Calculated properties

compound, symmetry, theory, largest longitudinal component of the piezoelectric stress tensor in any direction [C/m2], maximum longitudinal piezoelectric coefficient d33* [pC/N], maximum shear piezoelectric charge constant [pC/N], magnitude of the hydrostatic piezoelectric coefficient dh [pC/N], maximum longitudinal piezoelectric voltage coefficient g33* [mV m/N], (k_t²)_max [%]
lanthanum dititanate (La₂Ti₂O₇), "Cmc2₁, no. 36", r²SCAN, 5.29, 43.8, 47.4, 24.5, 69.6, 26.6
BaAg₂SiSe₂S₂, "C2, no. 5", r2SCAN+rVV10 and r2SCAN, 0.11, 3.0, 10.5, 1.8, 30.4, 0.2